DFT results

[LDA] ordered PbMg0.5Cd0.5SnSe3 [C2, monoclinic]: energy of mixing from PbCdSnSe3 and PbMgSnSe3 in the Imm2 structure = 0.609 meV/atom